Calculated properties

With r²SCAN+U, we obtain for monoclinic KNaVO3 (C2/c, No. 15) a mean electron mass of 6.80 electron masses.
Calculations on tetragonal Cs2PbBr2F2 (I4/mmm, No. 139) with HSE06 hybrid DFT yield a calculated least direct gap of 4.21 eV, a calculated band gap with spin-orbit coupling of 3.34 eV and a calculated least direct gap with spin-orbit coupling of 3.34 eV.
With r2SCAN meta-GGA, we obtain for rhombohedral La6BiO12 (R-3, No. 148) a calculated band gap of 0.00 eV.
With r2SCAN meta-GGA, we obtain for Ba2Cu2Sn (C2/c) an absorption of a small sphere in water (400 to 700 nm) of 22 μm²/μm³ and an absorption of a small sphere in water (700 to 1350 nm) of 4.8 μm²/μm³.